Within r²SCAN, SmTaN2 (samarium tantalum nitride) [P63/mmc] is found to have a transparency bandwidth above the lowest plasmon energy of 0.00 eV, a width of the photon-energy range with indefinite permittivity of 0.00 eV, a C* of 4, a perceptual lightness L* of 77, a colour coordinate a* of 0.00 and a yellowness (b*) of -4.